Computed values

Q: What does PBEsol+DMFT give for rhombohedral CuLaO$_3$?
A: The electronic specific-heat coefficient γ is 3.690 mJ/(mol K²).

Task: estimate the PBEsol+DMFT result for Ag$_3$Ru [P$\bar{6}$m2].
Answer: electronic specific-heat coefficient γ 14.116 mJ/(mol K²)

Q: What does PBEsol+DMFT give for Ca$_2$CoNiP$_4$Pd$_2$ [C222]?
A: The electronic specific-heat coefficient γ is 27.29 mJ/(mol K²).

Q: What does PBEsol+DMFT give for MnMoOsZn [F$\bar{4}$3m]?
A: The electronic specific-heat coefficient γ is 30.216 mJ/(mol K²).